First-principles data

## C11b PdTi2
DFT-LDA results
remark: without LO-TO splitting
ω_max(Γ): 323 cm^-1

## CaLa2SnO (P4/mmm)
r²SCAN+rVV10 results
unscreened free-electron (Drude) plasma energy: 3.66 eV
smallest principal Drude plasma energy ħω_p: 3.61 eV
absorptance averaged over the solar spectrum in the opaque limit: 52 %
visible transmittance T_vis at a film thickness of 10 nm: 37 %
spectral width of the indefinite-permittivity range: 0.00 eV

## HgSe7 (P3121, no. 152)
r²SCAN+rVV10 results
G: 13 GPa
Young modulus: 32 GPa

## La2PbBr8 (C2/m, no. 12)
r²SCAN shifted to the HSE06 gap+SOC results
589 nm refractive index for polarization 42° off the c-axis: 2.06
RI at 589 nm (along b): 2.23
n (λ = 589 nm, E at 42° to a): 2.24